Simulation summary

We ran RPBE on the (110) facet of MnFe8 in I4/mmm and found that its RPBE adsorption energy of O is -1.051 eV.
When AgZn2Al3 in Cmc2_1 is calculated with r²SCAN, the product of resistivity and electron mean free path along the least favourable axis is 26.1 ×10⁻¹⁶ Ω m².
We ran r2SCAN+rVV10 on the (110) facet of Sb2Te2S in Pnma (terminated by Te over Te, Sb and Sb, from the bulk band edges) and found that its surface electron affinity is 4.74 eV.
We ran r²SCAN on CaGa2O4 in Fd-3m (temp. 300 K) and found that its median mean free path Λ of thermal energy carriers is 35 nm, its v_median of heat-carrying phonons is 3.8 km s⁻¹ and its thermal-conductivity-weighted median phonon lifetime is 7.6 ps.
We ran r²SCAN on Ba2AuSn in P21/m and found that its imaginary part of the interband dielectric function at 3 eV is 5.5 and its imaginary part of the interband dielectric function at 5 eV is 7.5.
When HfNiRu2B in P4/mmm is calculated with r²SCAN, the number of electrons in occupied 2p states per B atom is 2.5 and the occupied B 2p band center relative to the Fermi level is -4.78 eV.
We ran HSE06 on a molybdenum-for-chromium substitution (Mo_Cr) in Cr2Hf2C3 in P-1 (1 of 10 replaced) and found that its DOS near EF (about ±0.4 eV) is 0.391 states/eV per atom.
We ran r2SCAN with HSE06 band edges on an interstitial hydrogen atom (H_i) in SrMg2N2 in P-3m1 (growth conditions most conducive to defect formation) (remark: further charges may be stable) and found that its formation energy at the VBM for charge state +1 is -0.65 eV and its formation energy at the VBM for charge state -1 is 3.84 eV.
When ZrNbCo in Fddd is calculated with r²SCAN, the electronic density of states at the Fermi level N(EF) is 0.97 per eV per atom.
We ran SevenNet-0 (machine-learned potential) on AgGeSiAsP2 in P1 (remark: doubtful: it relaxed to a cell whose proportions differ from the given one's by over 8%) and found that its bulk elastic modulus is 56 GPa.
We ran vdW-DF-cx on SrZrSi2O7 in Cmcm and found that its theoretical lowest direct band-gap energy E_dir is 4.776 eV.
When CsCrP2Se6S in C2 is calculated with r2SCAN+rVV10, the mean Cs Bader volume is 38.2 Å³, the mean Cr Bader volume is 10.8 Å³, the mean P Bader volume is 14.2 Å³, the mean Se Bader volume is 33.5 Å³ and the mean S Bader volume is 26.8 Å³.
We ran r2SCAN with HSE06 band edges on Ta on Al's site in Al7BN8 in Cm (site 4b at 0.34 0.24 0.17, in the growth that favours it most) and found that its formation energy at the VBM for charge state +2 is -3.65 eV, its formation energy at the VBM for charge state +1 is -0.42 eV, its formation energy at the VBM for charge state 0 is 3.22 eV, its formation energy at the VBM for charge state -1 is 7.50 eV, its formation energy at the VBM for charge state -2 is 12.60 eV and its formation energy at the VBM for charge state -3 is 17.89 eV.
We ran HSE06 + spin-orbit coupling on hole-type charge carriers in ordered CdTe0.5Se0.5 in P3m1 and found that its Seebeck coefficient S at T = 900 K and doping concentration 1e+18 cm⁻³ is 498 uV/K, its Seebeck coefficient S at T = 900 K and doping concentration 1e+19 cm⁻³ is 375 uV/K, its Seebeck coefficient S at T = 900 K and doping concentration 1e+20 cm⁻³ is 195 uV/K and its Seebeck coefficient S at T = 900 K and doping concentration 1e+21 cm⁻³ is 74 uV/K.
We ran r²SCAN on Ta4AlC3 MAX phase and found that its unscreened Drude plasma energy is 3.59 eV, its lowest bare plasma energy over all polarisations is 2.22 eV, its lowest plasmon energy is 22.94 eV, its LSPR quality factor −ε′/ε″ (λ = 633 nm) is 0.11, its solar absorptance of an opaque sample is 44 % and its T_lum (film thickness 10 nm) is 29 %.
We ran r²SCAN on PuOs2 in P63/mmc and found that its density of states at the Fermi energy including spin-orbit interaction is 1.12 per eV per atom.
When Ba2VO4 in Pnma is calculated with r2SCAN+U, the energy separation between the spin-up and spin-down valence band maxima is 3.16 eV and the E_CBM(opposite spin) − E_CBM is 0.59 eV.
We ran HSE06 on K3MnGa2O6(OH)4 in C2 and found that its theoretical bandgap is 2.00 eV.
When hole-type charge carriers in Tl2TeBr6 in P4/mnc is calculated with HSE06 + spin-orbit coupling, the maximum PF/τ at 300 K is 15 ×10¹⁰ W/(m K² s), the maximum PF/τ at 600 K is 20 ×10¹⁰ W/(m K² s) and the maximum PF/τ at 900 K is 20 ×10¹⁰ W/(m K² s).
We ran r2SCAN + spin-orbit coupling on CuAu-ordered CuAlSe2 in P-4m2 and found that its conductivity-to-relaxation-time ratio (undoped, a direction, 900 K) is 0.00055 ×10¹⁸ per Ω m s and its undoped electrical conductivity over relaxation time along the c axis at 900 K is 0.00029 ×10¹⁸ per Ω m s.
We ran HSE06 on CaPdZnGa2 in I-4m2 and found that its DOS near EF (about ±0.2 eV) is 0.408 states/eV per atom.
When CaPdAl3 in Pnma is calculated with r²SCAN, the number of electrons in occupied 4d states per Pd atom is 9.3, the occupied Pd 4d band center relative to the Fermi level is -4.36 eV, the number of electrons in occupied 3p states per Al atom is 2.4 and the occupied Al 3p band center relative to the Fermi level is -3.02 eV.
When PtCuSn2 in P-3m1 is calculated with r²SCAN (remark: metallic, and in good metals electrons carry most of the heat), the bulk-to-shear modulus ratio is 2.86, the speed of longitudinal sound waves is 3.89 km s⁻¹, the transverse wave speed cT is 1.90 km s⁻¹, the mean sound velocity vm is 2.13 km s⁻¹, the Debye characteristic temperature is 236 K and the κph,min is 0.59 W/m·K.
We ran r²SCAN on La3YRu2 in C2/m and found that its unscreened Drude plasma energy is 2.72 eV, its lowest bare plasma energy over all polarisations is 2.06 eV, its lowest plasmon energy is 11.57 eV, its solar absorptance of an opaque sample is 50 %, its T_lum (film thickness 10 nm) is 24 % and its hyperbolic spectral bandwidth Δ(ħω) is 0.00 eV.